Simulation summary

Q: What does DFT (r2SCAN) give for orthorhombic Ga4Al2Sb5As (C222) (remark: doubtful: the cell and its end members may not have kept one structure)?
A: The ΔE_mix vs. F222 Ga2AlSb3 and F222 Ga2AlAs3 is 15.18 meV per atom.